We ran r2SCAN with HSE06 band edges on P-site O in pyrite PtP₂ (remark: further charges may be stable) and found that its unpaired-electron count n_unp at a net charge of +1 is 0.00, its unpaired-electron count n_unp at a net charge of 0 is 1 and its unpaired-electron count n_unp at a net charge of -1 is 0.00.

We ran r2SCAN with HSE06 band edges on a Sb vacancy in Li₃Zn₂SbO₆ (space group C2/m) and found that its unpaired-electron count n_unp at a net charge of -4 is 1 and its unpaired-electron count n_unp at a net charge of -5 is 0.00.

We ran r2SCAN with HSE06 band edges on a Si-on-Ga antisite in feldspar-type SrGa₂Si₂O₈ (site (0.13, 0.07, 0.88), multiplicity 8, Wyckoff letter f) and found that its unpaired-electron count n_unp at a net charge of +1 is 0.00 and its unpaired-electron count n_unp at a net charge of 0 is 1.

We ran r2SCAN with HSE06 band edges on Zr-site Nb in reidite (ZrSiO₄) (space group I4₁/a) and found that its unpaired-electron count n_unp at a net charge of +1 is 0.00 and its unpaired-electron count n_unp at a net charge of 0 is 1.

We ran r2SCAN with HSE06 band edges on a Cu interstitial in Si₂(CN₂)N₂ (space group Aea2) (remark: further charges may be stable) and found that its unpaired-electron count n_unp at a net charge of +2 is 1, its unpaired-electron count n_unp at a net charge of +1 is 0.00, its unpaired-electron count n_unp at a net charge of -1 is 0.00 and its unpaired-electron count n_unp at a net charge of -3 is 0.00.

When Li-site Fe in Li₈N₂Se (space group I4₁md) (site 4a: 0 0 0.42) is calculated with r2SCAN with HSE06 band edges, the unpaired-electron count n_unp at a net charge of +3 is 4, the unpaired-electron count n_unp at a net charge of +2 is 5, the unpaired-electron count n_unp at a net charge of +1 is 4 and the unpaired-electron count n_unp at a net charge of 0 is 3.

We ran r2SCAN with HSE06 band edges on Mg vacancy in Mg2SiSe4 (space group Pnma) (site 4c at 0.23 0.25 0.49) (remark: further charges may be stable) and found that its unpaired-electron count n_unp at a net charge of +2 is 0.00, its unpaired-electron count n_unp at a net charge of 0 is 0.00, its unpaired-electron count n_unp at a net charge of -1 is 1 and its unpaired-electron count n_unp at a net charge of -2 is 0.00.

When O-site C in K-phase YSiO₂N (space group C2/c) (site (0.16, 0.48, 0.7), multiplicity 8, Wyckoff letter f) is calculated with r2SCAN with HSE06 band edges (remark: By its imaginary polar vibration the perfect crystal would distort at 0 K, and these numbers are for the undistorted form), the unpaired-electron count n_unp at a net charge of +4 is 0.00, the unpaired-electron count n_unp at a net charge of +3 is 1, the unpaired-electron count n_unp at a net charge of +2 is 2, the unpaired-electron count n_unp at a net charge of +1 is 1, the unpaired-electron count n_unp at a net charge of 0 is 0.00 and the unpaired-electron count n_unp at a net charge of -1 is 1.

We ran r2SCAN+rVV10 with HSE06 band edges on Li on Sr's site in SrLaAgSe2S (space group Cmcm) (remark: further charges may be stable) and found that its unpaired-electron count n_unp at a net charge of 0 is 1 and its unpaired-electron count n_unp at a net charge of -1 is 0.00.

When N on O's site in Na4GeO4 (space group P-1) (site 2i at 0.35 0.85 0.93) is calculated with r2SCAN with HSE06 band edges, the unpaired-electron count n_unp at a net charge of +1 is 2, the unpaired-electron count n_unp at a net charge of 0 is 1 and the unpaired-electron count n_unp at a net charge of -1 is 0.00.

When La on Sr's site in Sr2InTaO6 (space group P21/c) is calculated with r2SCAN with HSE06 band edges, the unpaired-electron count n_unp at a net charge of +1 is 0.00, the unpaired-electron count n_unp at a net charge of 0 is 1 and the unpaired-electron count n_unp at a net charge of -1 is 0.00.

We ran r2SCAN with HSE06 band edges on an O vacancy in SrGeTeO₆ (space group P312) (remark: further charges may be stable) and found that its unpaired-electron count n_unp at a net charge of +2 is 0.00, its unpaired-electron count n_unp at a net charge of +1 is 1 and its unpaired-electron count n_unp at a net charge of 0 is 0.00.

We ran r2SCAN with HSE06 band edges on Se-site N in BiRhSe (space group P2₁3) and found that its unpaired-electron count n_unp at a net charge of +1 is 0.00, its unpaired-electron count n_unp at a net charge of 0 is 1 and its unpaired-electron count n_unp at a net charge of -1 is 0.00.

When a Mo vacancy in MoO₃ (space group Pna2₁) is calculated with r2SCAN with HSE06 band edges (remark: further charges may be stable), the unpaired-electron count n_unp at a net charge of +2 is 0.00, the unpaired-electron count n_unp at a net charge of +1 is 1, the unpaired-electron count n_unp at a net charge of 0 is 0.00, the unpaired-electron count n_unp at a net charge of -2 is 2 and the unpaired-electron count n_unp at a net charge of -6 is 0.00.

When C on N's site in Ba5Si2N6 (space group P212121) (site 4a at 0.06 0.82 0.39) is calculated with r2SCAN with HSE06 band edges, the unpaired-electron count n_unp at a net charge of +3 is 0.00, the unpaired-electron count n_unp at a net charge of +2 is 1, the unpaired-electron count n_unp at a net charge of +1 is 0.00, the unpaired-electron count n_unp at a net charge of 0 is 1 and the unpaired-electron count n_unp at a net charge of -1 is 0.00.

When O-site F in CaV₂O₆ (space group C2/m) (atomic position 4i: 0.09, 0, 0.73) is calculated with r2SCAN with HSE06 band edges (remark: further charges may be stable), the unpaired-electron count n_unp at a net charge of +1 is 0.00 and the unpaired-electron count n_unp at a net charge of 0 is 1.